## Cu-Zn compound Cu₄Zn in I4/m, no. 87
r2SCAN results
average QTAIM atomic volume of Cu: 11.9 Å³
average QTAIM atomic volume of Zn: 11.6 Å³

## C₁₀H₆N₄O₅Zn in P-1, no. 2
r2SCAN+rVV10 results
electron effective mass at 14° from the a axis: 6.9 m₀
electron effective mass at 10° from [101]: 16 m₀

## magnesium titanium indium sulfide (Mg₂TiIn₃S₈) in R-3m, no. 166, v_S⁰ (next to 3 In and 1 Mg), 28-atom simulation cell
r2SCAN+rVV10 results
M_tot per cell: 2 μB
largest atomic spin magnetic moment: 0.828 μB

## Hf-Zr-Al compound HfZr₂Al in P4/mmm, no. 123
r2SCAN results
density of states at the Fermi level: 0.72 per eV per atom

## YSAG (yttrium scandium aluminium garnet)
r2SCAN shifted to the HSE06 gap results
direct absorption onset at α = 10 μm⁻¹: 7.22 eV
direct absorption coefficient at 589 nm: 0.00 per μm
ideal solar conversion efficiency of a 0.5 micron thick PV cell without phonon-assisted absorption: 0.0 %

## Cu3Au-type PtCu₃
r2SCAN results
1D u_rms(Pt) at 298 K: 0.070 Å
1D u_rms(Cu) at 298 K: 0.081 Å

## CuSO₄ (copper sulphate) in P-1, no. 2
r2SCAN results
energy separation to the next valence band of the same spin: 0.26 eV

## barium palladium arsenide (BaPd₃As) in Imma, no. 74
r2SCAN with the coupling to phonons results
γ (r2SCAN, with SOC correction if any): 4.22 mJ/(mol K²)

## Ga4SnO7 in Pmn21, interstitial Sn, in the growth that favours it most
r2SCAN with HSE06 band edges results
remark: further charges may be stable
formation energy at the VBM for charge state +2: -2.45 eV
formation energy at the VBM for charge state +1: 1.22 eV
formation energy at the VBM for charge state 0: 3.04 eV

## yttrium germanide (YGe₂) in Cmmm, no. 65
r2SCAN results
per cent change in a-axis length for a unit-cell volume change of 1 per cent: 0.26
Δb/b (%) per 1% ΔV/V: 0.47
percent expansion of the c axis for 1% volume expansion: 0.27

## Sr10Mg4FeMo5O30 in P-1
r2SCAN+U results
hull distance: 2 meV per atom
D_calc: 5.35 g/cm³

## molybdenum cobalt silicide (MoCoSi) in Pnma, no. 62
PET-OMat-S (machine-learned potential) results
VRH shear modulus G: 114.4 GPa
VRH Young's modulus: 294.6 GPa
Γ-point frequency of the computational cell's topmost phonon branch: 427.9 1/cm
ν_H: 0.288
polycrystalline longitudinal sound velocity: 6.917 km s⁻¹
transverse sound velocity v_t of the polycrystalline aggregate: 3.773 km s⁻¹

## Mo₃B₂ (100) (P4/mbm) on top of BiO₂ (11-1) (C2/c)
r2SCAN+rVV10 results
remark: this method failed a lab check: work of separation
ideal work of separation: 4.91 J m-2

## rubidium actinium plutonium telluride (Rb₂AcPuTe₄) in P2/m, no. 10
r2SCAN+rVV10 results
formation energy: -1.60 eV/atom

## francium scandium telluride (Fr₂ScTe₃) in Cmcm, no. 63
r2SCAN+rVV10 results
unscreened plasma frequency: 2.69 eV
rms band velocity at the Fermi level: 11.4 ×10⁵ m/s
ρ·λ: 77.0 ×10⁻¹⁶ Ω m²
smallest intraband plasma frequency: 0.01 eV
maximum Drude plasma frequency: 4.66 eV
product of resistivity and electron mean free path along the most favourable axis: 25.7 ×10⁻¹⁶ Ω m²

## Cu₈Mo₃O₁₆(SO₄) in Pm, no. 6
HSE06 results
energy relative to competing phases: 27 meV per atom

## Cs₃IO₅(101) surface in P4/nmm, no. 129
r2SCAN results
surface formation energy: 0.25 J m-2

## Zr-Sn compound Zr₂Sn in Pnma, no. 62
SG4 results
remark: doubtful: it includes the strain energy of another functional's geometry
formation energy: -0.59 eV/atom

## CaMg₃GeN₄ in Cm, no. 8, v_Mg, 2a site (0.79, 0, 0.15), in equilibrium with the host's decomposition products
r2SCAN with HSE06 band edges results
defect formation energy at mid-gap: 4.04 eV

## Mn-Pt compound Mn₃Pt in P6₃/mmc, no. 194
r2SCAN results
Mn 3d PDOS at E_F (states/eV/Mn atom): 0.39
Pt 5d PDOS at E_F (states/eV/Pt atom): 0.11

## silver gallium chloride (Ag₂GaCl₆) in C2/c, no. 15
r2SCAN+rVV10 results
E_F-referenced center of mass of the occupied Cl 3p partial DOS: -2.78 eV

## Ca-La-Mg-Zn compound CaLaMgZn in P4mm, no. 99
r2SCAN results
real part of the dielectric function at 633 nm: -7.6
ε_2 at 633 nm: 17

## Mg-Ir-Al compound MgIr₂Al in Fm-3m, no. 225
r2SCAN results
intensity reflection coefficient at 450 nm: 46 %
intensity reflection coefficient at 550 nm: 46 %
intensity reflection coefficient at 633 nm: 39 %
intensity reflection coefficient at 650 nm: 38 %

## La-Hf-Pd compound LaHf₂Pd₉ in P4/mmm, no. 123, Au_Pd (site 1 of 4), 1/18 substitution
r2SCAN results
DOS near E_F (about ±0.4 eV): 0.113 states/eV per atom

## La2RhIrB2N2 in P-4m2
r2SCAN results
EPC constant λ: 0.26
share of the total EPC constant due to the three lowest-frequency phonon branches: 22 %
SC transition temperature (Tc): 0.00 K
anisotropic superconducting transition temperature: 0.00 K
renormalized Sommerfeld coefficient γ_0(1 + λ_ep): 4.3 mJ/(K² mol of formula units)
spin-summed density of states at the Fermi energy: 0.18 per eV per atom

## lead tin telluride (Pb₃SnTe₄) in P4/mmm, no. 123
HSE06+SOC results
S_a (undoped, 300 K): -54 μV/K
S_a (undoped, 600 K): -39 μV/K
S_a (undoped, 900 K): -22 μV/K
thermoelectric power of the undoped crystal parallel to the c axis at 300 K: -11 μV/K
thermoelectric power of the undoped crystal parallel to the c axis at 600 K: -18 μV/K
thermoelectric power of the undoped crystal parallel to the c axis at 900 K: -18 μV/K

## strontium gallium arsenide (SrGa₂As₂) in R-3m, no. 166
r2SCAN+rVV10 results
remark: doubtful: it includes the strain energy of another functional's geometry
formation energy: -0.77 eV/atom

## Ti-Ni-Zn compound TiNi₆Zn in P4/mmm, no. 123
r2SCAN results
electric field gradient (EFG) V_zz at titanium nuclei: -1.57 ×10²¹ V/m²
electric field gradient asymmetry η at the titanium nucleus: 0.00
absolute value of the nuclear quadrupole coupling constant of titanium: 9.40 MHz
highest NQR transition frequency for Ti: 2.02 MHz
electric field gradient (EFG) V_zz at zinc nuclei: 0.76 ×10²¹ V/m²
electric field gradient asymmetry η at the zinc nucleus: 0.00

## hafnium zirconium titanium antimonide (HfZrTi₂Sb₂) in I4mm, no. 107, (110) facet
PBEsol results
surface formation energy: 1.56 J m-2

## amorphous C54Si46 at 2.572 g/cm³
r2SCAN+rVV10 results
remark: a learned potential made the glass; the glass is under strong stress
Cahill-Pohl lower limit to the thermal conductivity at 300 K: 1.6 W/m-K
high-T Cahill-Watson-Pohl minimum thermal conductivity: 2.4 W/m-K
longitudinal sound velocity v_l: 10.0 km s⁻¹
v_T: 6.48 km s⁻¹

## BiSn₄PTe₄ in Cm, no. 8
r2SCAN results
formation energy: -0.18 eV/atom

## Ba-Sr-Pt compound BaSr₂Pt₂ in P4/mbm, no. 127
r2SCAN results
Pt–Pt nearest-neighbor distance: 2.77 Å
nearest-neighbour Ba–Pt distance: 3.24 Å
nearest-neighbour Sr–Pt distance: 3.24 Å